Simulation summary

Q: What does r2SCAN+rVV10 give for DyLiK$_2$Br$_6$ (R3) (remark: 4f moments left out)?
A: The magnetization M is 0.00 μB/atom.

Q: What does VASP (PBE+U) give for Hg in 600 nm of Ga19In17N36, doped to 1e17 cm⁻³?
A: The trap level above the valence band edge is 0.7167 eV.